First-principles data

| compound | symmetry | system | method | mean isomer shift against CaSnO3 or SnO2 [mm/s] |
|---|---|---|---|---|
| orthorhombic Sn₂AgLa | Cmcm | 119Sn Mössbauer spectrum | DFT (r2SCAN) | 1.98 |
| hexagonal Sn₄Rh₆Sc | P-6m2 | 119Sn Mössbauer spectrum | DFT (r2SCAN) | 1.55 |
| tetragonal Sn₆Rh₄Y | I-42m | 119Sn Mössbauer spectrum | DFT (r2SCAN) | 1.85 |
| Ta4Ni5Sn5 | I-4 | 119Sn Mössbauer spectrum | DFT (r2SCAN) | 1.52 |